Computed values

* GaLaSeS (Pm): LC-ωPBE+SOC volume of the unit cell 93.15 Å³, number of atoms in the cell 4, volume per atom 23.29 Å³
* Al4CuLiNa2Si2 (I4/mmm): DFT-r2SCAN volume of the unit cell 354.8 Å³, number of atoms in the cell 20
* MoWSe4 (P-6m2): r²SCAN+rVV10 volume of the unit cell 124.1 Å³, number of formula units Z 1
* PbMgSe2 (R-3m): DFT-PBEsol volume of the unit cell (hexagonal axes) 292.1 Å³, number of atoms in the cell 12
* LiIO3 (P63): PET-OMat-S+D3(BJ) (machine-learned potential) volume of the unit cell 129.3 Å³, number of atoms in the cell 10
* Rb2PdN2O4Cl2 (Cmce): DFT-HSE06 volume of the unit cell 963.6 Å³, number of formula units Z 4
* MgSrF4 (Cmc2_1): DFT-r2SCAN volume of the unit cell (24 atoms) 318.5 Å³
* Zr3GeO8 (I-42m): DFT (LDA) volume of the unit cell (24 atoms) 253.7 Å³